DFT results

* RhBi2 in P-1, no. 2: r2SCAN+rVV10 (remark: metallic, and in good metals electrons carry most of the heat) electronic thermal conductivity at room temperature from the Wiedemann–Franz law (r2SCAN) 12 W m⁻¹ K⁻¹, B/G ratio 2.38, longitudinal speed of sound 2.55 km s⁻¹, shear wave velocity 1.33 km s⁻¹, v_m 1.48 km s⁻¹, T_D 150 K, minimal lattice thermal conductivity (k_min) 0.33 W m⁻¹ K⁻¹
* AgInTeS in I2_12_12_1, no. 24: r2SCAN+rVV10 formation enthalpy -0.4 eV atom⁻¹
* barium pyrovanadate (Ba2V2O7) in P-1, no. 2: r2SCAN VB1–VB2 splitting 0.00 eV
* ZnBeTe2 in Pmn2_1, no. 31, n-type carriers: r2SCAN with spin–orbit coupling Seebeck coefficient (1e+18 cm⁻³ doping, 300 K) -544 μV K⁻¹, Seebeck coefficient (1e+19 cm⁻³ doping, 300 K) -352 μV K⁻¹, Seebeck coefficient (1e+20 cm⁻³ doping, 300 K) -186 μV K⁻¹, Seebeck coefficient (1e+21 cm⁻³ doping, 300 K) -56 μV K⁻¹
* CaTi2O5 in Pbam, no. 55, substitutional lanthanum impurity at the calcium site, in the growth that favours it most: r2SCAN with HSE06 band edges (remark: further charges may be stable; Its formation energy is below zero at every Fermi level, so either the crystal takes up this defect in bulk, or a competing phase that would limit it isn't listed) midgap formation energy -1.93 eV
* C12H19NO3 in P1, no. 1: r2SCAN+rVV10 volume 8 Å³/atom
* YAu2Ga3 in C2/m, no. 12: r2SCAN spectral reflectance R(λ) at 450 nm 60 %, spectral reflectance R(λ) at 550 nm 59 %, spectral reflectance R(λ) at 633 nm 59 %, spectral reflectance R(λ) at 650 nm 59 %
* Fe5Cu4 in I4/mmm, no. 139: r2SCAN volume 12 Å³/atom
* Rb3Sc2Cl9 in R-3c, no. 167: r2SCAN+rVV10 compression modulus 20 GPa
* Sc2IrGe2 in C2/m, no. 12: r2SCAN mean interband ε″ (800–2500 nm) 26
* Er2MgSe4 in Fd-3m, no. 227: r2SCAN+rVV10 formation enthalpy -2.0 eV atom⁻¹
* RhPd2 in I4/mmm, no. 139: r2SCAN density ρ 12.03 g/cm^3, ΔE vs. competing phases 13 meV per atom, cohesive energy 4.53 eV atom⁻¹, DOS(E_F) 1.43 per eV per atom